CsCl-type HfPd was studied in r2SCAN meta-GGA, where its Raman scattering efficiency of the most intense mode equals 0 ×10⁻⁹ per cm per sr and its Raman efficiency (total) equals 0 ×10⁻⁹ per cm per sr.